Formula, Space group, Theory, Result
Zn2RhY3, P4/mmm, r2SCAN meta-GGA, unit cell volume (Z = 1) 130.3 Å³; volume per atom 21.72 Å³
SnGe3, P3m1, r2SCAN meta-GGA, volume of the conventional unit cell 206.2 Å³; number of formula units Z 2
Al5ZrC4, P3m1, MS1, volume of the conventional unit cell 126.6 Å³; number of formula units Z 1
GeS2, I2_13, r2SCAN+rVV10, cell volume V 1068 Å³; number of atoms in the cell 36
Ti, Pm-3n, MACE-MPA-0 (machine-learned potential), unit-cell volume 138.1 Å³; number of atoms in the cell 8; volume per atom 17.27 Å³
ZnMgSr4SbAs3, Cm, HSE06 hybrid DFT, unit cell volume 587.7 Å³; number of formula units Z 2
Ir2Rh9Co, P4/mmm, r2SCAN meta-GGA, unit cell volume 163.7 Å³; number of atoms in the cell 12
CdSiO3, P21/c, MS2, volume of the conventional unit cell 762.0 Å³; number of formula units Z 12
Ga4PAs2Sb, P-4m2, GFN1-xTB (tight binding), volume of the conventional unit cell 198.6 Å³; number of formula units Z 1; volume per atom 24.83 Å³
MnGaSi, I4/mmm, optB86b-vdW, volume of the unit cell 161.2 Å³; number of atoms in the cell 12
PtSnGe, F-43m, r2SCAN meta-GGA, unit-cell volume 245.8 Å³; number of atoms in the cell 12
NaInTe2O6, Pbca, AM05, unit cell volume (Z = 8) 1211 Å³; volume per atom 15.14 Å³
PtNi3Ge2Si2, Pm, PET-OMat-S (machine-learned potential), unit cell volume 110.0 Å³; number of atoms in the cell 8
TiPbO3, Imma, MACE-MPA-0 (machine-learned potential), conventional cell volume (20 atoms) 251.1 Å³
NbLi3S4, Pm-3m, r2SCAN meta-GGA, cell volume V 124.6 Å³; number of atoms in the cell 8
CuVI2F, C2/m, MACE-MPA-0 (machine-learned potential), cell volume V (10 atoms) 262.3 Å³; volume per atom 26.23 Å³
WNiSi2, P4/mmm, GGA-PBEsol, conventional cell volume (Z = 1) 50.33 Å³
Fe2K3O4, Fdd2, r2SCAN+U, unit cell volume 1147 Å³; number of atoms in the cell 72
RhYLa2O6, P2_1/c, r2SCAN meta-GGA, unit cell volume (20 atoms) 275.4 Å³
NbRe4, I4/mmm, MS-B86bl, volume of the conventional unit cell 151.7 Å³; number of atoms in the cell 10; volume per atom 15.17 Å³
Ba6P2SBr2, C2/m, r2SCAN+rVV10, unit cell volume (Z = 2) 849.9 Å³
rock salt NaCl, Fm-3m, GGA-PBE, unit-cell volume (8 atoms) 184.6 Å³
VRe4B3, I4/mcm, GGA-PBEsol, cell volume V (Z = 4) 344.6 Å³
C2H6Zn, P2_1/c, r2SCAN+D4, unit cell volume 169.0 Å³; number of atoms in the cell 18
Zn2SrF6, P-31m, HSE06 hybrid DFT, volume of the conventional unit cell 129.3 Å³; number of formula units Z 1; volume per atom 14.37 Å³
HfPdGe, F-43m, vdW-DF2, cell volume 250.4 Å³; number of atoms in the cell 12; volume per atom 20.87 Å³
AlInAg2Se4, I-4, HSE06+D3, cell volume V 404.0 Å³; number of formula units Z 2
GaAl3Mg2Te8, C2, PET-OMAD-S (machine-learned potential), unit cell volume 883.8 Å³; number of formula units Z 2
PbHgSe2, P-4m2, PBE0, unit cell volume 138.2 Å³; number of formula units Z 1
YP2, P6/mmm, PET-MAD-S 1.6 (machine-learned potential), unit cell volume 55.80 Å³; number of atoms in the cell 3; volume per atom 18.60 Å³
pyrite-type Bi2Pt, -, MACE-MPA-0 (machine-learned potential), cell volume V (Z = 4) 319.6 Å³
In2NaAgTe4, I-42m, r2SCAN meta-GGA, unit cell volume 574.8 Å³; number of formula units Z 2